Crystal, Space group, Method, Magnetization M [μ_B/atom]
Rb2CdOF2, Immm, DFT-r2SCAN, 0.00